DFT results

r2SCAN+rVV10 predicts that CsKAl6O4N4 (space group I-42d) has a magnetic moment per formula unit of 0.00 μB.